Calculated properties

monoclinic CsHIF (Cm); r2SCAN+rVV10; cell volume (Z = 2) 240.2 Å³; volume per atom 30.02 Å³
VPd5Si (P4/mmm); r²SCAN; volume of the conventional unit cell 104.0 Å³; number of atoms in the cell 7; volume per atom 14.85 Å³
Ag8In3 (C2/m); r²SCAN; unit cell volume (Z = 2) 406.6 Å³
Hf3N4 (Pnma); GGA-PBEsol; unit cell volume 332.8 Å³; number of formula units Z 4
hexagonal HfAl (P6̄m2); GGA-PBEsol; unit cell volume (Z = 1) 38.19 Å³; volume per atom 19.09 Å³
tetragonal La₂NiGa₁₀ (I4/mmm); SOGGA; cell volume V (Z = 2) 474.3 Å³
rhombohedral KNi₃(CO₃)₄ (R32); r2SCAN+U; unit cell volume (hexagonal axes) 619.2 Å³; number of atoms in the cell 60; volume per atom 10.32 Å³
TaNbCN (Pmm2); MACE-MPA-0 (machine-learned potential); conventional cell volume (Z = 2) 90.36 Å³
orthorhombic BeAlTiO₄ (Pnma); r2SCAN+U; unit cell volume 254.5 Å³; number of formula units Z 4; volume per atom 9.090 Å³
LiNbO3-type ZnSnO3 (R3c); rigid-ion Morse (force field); conventional cell volume (hexagonal axes, 30 atoms) 330.9 Å³
tetragonal SnTe₂ (tin ditelluride) (P4₂/nmc); vdW-DF3-opt2 (remark: doubtful: it relaxed to a cell whose proportions differ from the given one's by over 8%); unit cell volume (6 atoms) 214.1 Å³; volume per atom 35.68 Å³
trigonal Zr₂HfO₆ (P3̄m1); GGA-PBE; unit cell volume 99.48 Å³; number of formula units Z 1
Na2MoOCl5 (I4mm); PET-OMat-S (machine-learned potential); unit cell volume 544.4 Å³; number of formula units Z 2
tetragonal MgY₂Rh (P4/mmm); r²SCAN; volume of the conventional unit cell (4 atoms) 95.99 Å³
cubic Mn₃CrO₆ (Ia3̄); r²SCAN; volume of the unit cell 822.4 Å³; number of formula units Z 8; volume per atom 10.28 Å³
monoclinic Sc₆Ge₂PTe₃ (C2/m); PET-OMAD-S (machine-learned potential); volume of the unit cell 529.5 Å³; number of atoms in the cell 24
tetragonal ZrTiCu (P4/mmm); GGA-PBEsol; volume of the unit cell 100.5 Å³; number of atoms in the cell 6
orthorhombic W₂Nb (Cmcm); PET-OMAD-S (machine-learned potential); cell volume V (Z = 4) 195.2 Å³
ZrAu2 (I4/mmm); PET-OMat-S (machine-learned potential); volume of the conventional unit cell (6 atoms) 114.3 Å³; volume per atom 19.05 Å³
cubic triuranium silicide; r²SCAN; cell volume V 76.52 Å³; number of atoms in the cell 4; volume per atom 19.13 Å³
fct CoPt; GGA-PBEsol; cell volume 25.83 Å³; number of atoms in the cell 2
cubic VNiGa (F4̄3m); r²SCAN; cell volume (Z = 4) 167.9 Å³
CaBi2O4 (C2/m); r²SCAN; unit cell volume 242.5 Å³; number of formula units Z 2
tetragonal TaPt₂Cu (I4/mmm); r²SCAN; volume of the unit cell 118.2 Å³; number of formula units Z 2